Calculated properties

We ran r2SCAN meta-GGA on Co2Ge7Sc3 (Cmmm, #65) and found that its shear modulus is 37.7 GPa, its tensile modulus is 101 GPa, its ν is 0.35, its theoretical density is 6.31 g/cm³, its incompressibility K is 109 GPa and its A^U is 0.53.

When Br2CeSe2 (P-1, #2) is calculated with r2SCAN with spin–orbit coupling, the valence-band spin splitting is 0.00 meV, the valence-band spin-splitting coefficient α is 0.00 eV Å, the magnitude of the conduction-band spin splitting is 0.00 meV and the conduction-band spin-splitting constant α is 0.00 eV Å.

We ran r2SCAN+U on FeO8P2Ti (P1, #1) and found that its largest spin magnetic moment in an atom-centered sphere is 3.54 μB.

We ran r2SCAN+rVV10 on C8H7Cl2NO (P21/c, #14) and found that its carbon 2p occupation number per atom is 2.7, its carbon 2p band centre (filled states only, valence band top at zero) is -5.00 eV, its hydrogen 1s occupation number per atom is 0.6, its hydrogen 1s band centre (filled states only, valence band top at zero) is -5.67 eV, its oxygen 2p occupation number per atom is 4.7 and its oxygen 2p band centre (filled states only, valence band top at zero) is -3.07 eV.

We ran HSE06 hybrid DFT on interstitial Bi in Bi2Mg4O9 (P-3c1, #165) (remark: further charges may be stable) and found that its (0/+) donor level above the valence band is 2.81 eV and its (0/+) donor level below the conduction band is 0.04 eV.

When NiO6Sc3 (P21/c, #14) is calculated with r2SCAN+U, the theoretical band gap E_g is 1.24 eV.

We ran r2SCAN meta-GGA on ordered Hf1.5Zr0.5Al (Fmm2, #42) and found that its electronic density of states N(E_F) with SO coupling is 0.90 per eV per atom and its spin-orbit-corrected cohesive energy E_coh is 5.46 eV/atom.

We ran r2SCAN+U on Cu2F8SnTl (P-1, #2) and found that its shortest Cu–F bond length is 1.96 Å, its shortest Sn–F bond length is 1.96 Å and its shortest Tl–F bond length is 2.50 Å.